Simulation summary

formula	space group	system	method	peak relaxation-time-normalized power factor at room temperature [×10¹⁰ W/(m K² s)]	peak relaxation-time-normalized power factor at 600 K [×10¹⁰ W/(m K² s)]	peak relaxation-time-normalized power factor at 900 K [×10¹⁰ W/(m K² s)]
Ba2ZnSc(BO3)3	P-1, #2	CB electrons	r2SCAN + spin-orbit coupling	3.2	6.6	7.9